First-principles data

Formula  Symmetry  Functional  Result
O  Cmme  r2SCAN+D3(BJ)-ATM  unit cell volume (8 atoms) 95.04 Å³
monoclinic In6As2Se5S  #8  r2SCAN+rVV10  volume of the conventional unit cell 787.1 Å³; number of formula units Z 2